Calculated properties

Compound	Space group	Functional	Result
MgPd2F8	C2/m	r2SCAN	elastic shear modulus 26.2 GPa; Young's modulus E 68.9 GPa; lateral contraction ratio ν 0.31; density 4.77 g cm⁻³; modulus of hydrostatic compression 56.9 GPa; A$_{U}$ 3.4
NaGdW2O8	I-4	r2SCAN	elastic shear modulus 35.5 GPa; Young's modulus E 93.2 GPa; lateral contraction ratio ν 0.31; density 7.25 g cm⁻³; modulus of hydrostatic compression 82.1 GPa; A$_{U}$ 0.77
Ba3SrMg2Te2O12	R3m	r2SCAN	elastic shear modulus 82.7 GPa; Young's modulus E 204 GPa; lateral contraction ratio ν 0.23; density 6.25 g cm⁻³; modulus of hydrostatic compression 128 GPa; A$_{U}$ 0.31
TiNi2Ir	P4/mmm	r2SCAN	elastic shear modulus 122 GPa; Young's modulus E 313 GPa; lateral contraction ratio ν 0.28; density 11.9 g cm⁻³; modulus of hydrostatic compression 239 GPa; A$_{U}$ 0.62
Ni$_{5}$TiP	P4/mmm	r2SCAN	elastic shear modulus 79.2 GPa; Young's modulus E 211 GPa; lateral contraction ratio ν 0.33; density 7.65 g cm⁻³; modulus of hydrostatic compression 207 GPa; A$_{U}$ 0.19
Y$_{3}$CTe	Cmcm	r2SCAN	elastic shear modulus 50.5 GPa; Young's modulus E 123 GPa; lateral contraction ratio ν 0.22; density 5.74 g cm⁻³; modulus of hydrostatic compression 71.4 GPa; A$_{U}$ 0.66
K3NaFe2O8	P-3m1	r2SCAN+U	elastic shear modulus 20.1 GPa; Young's modulus E 50.7 GPa; lateral contraction ratio ν 0.26; density 2.92 g cm⁻³; modulus of hydrostatic compression 34.9 GPa; A$_{U}$ 0.51
FeB-type YPt	Pnma	r2SCAN	elastic shear modulus 34.9 GPa; Young's modulus E 94.7 GPa; lateral contraction ratio ν 0.36; density 10.7 g cm⁻³; modulus of hydrostatic compression 109 GPa; A$_{U}$ 0.55
ZnPt$_{3}$Sr$_{2}$	P6$_{3}$/mmc	r2SCAN	elastic shear modulus 40.2 GPa; Young's modulus E 107 GPa; lateral contraction ratio ν 0.33; density 11.4 g cm⁻³; modulus of hydrostatic compression 105 GPa; A$_{U}$ 0.46
Mo$_{2}$Nb$_{2}$O$_{11}$	C2/m	r2SCAN+rVV10	elastic shear modulus 51 GPa; Young's modulus E 127 GPa
Pt$_{5}$MgSc$_{4}$	P4/mmm	r2SCAN	elastic shear modulus 43.6 GPa; Young's modulus E 119 GPa; lateral contraction ratio ν 0.36; density 11.3 g cm⁻³; modulus of hydrostatic compression 145 GPa; A$_{U}$ 0.77
TiZr$_{3}$N$_{4}$	R$\bar{3}$m	PBEsol	elastic shear modulus 166.4 GPa; Young's modulus E 415 GPa